Computed values

* YNi4Si (space group Cmmm): DFT-r2SCAN vibrational entropy (50 K) 10.2 J/(mol K), vibrational entropy (100 K) 46.8 J/(mol K), vibrational entropy (200 K) 118.8 J/(mol K), vibrational entropy (298 K) 171.0 J/(mol K), vibrational entropy (600 K) 270.6 J/(mol K), vibrational entropy (1000 K) 346.2 J/(mol K)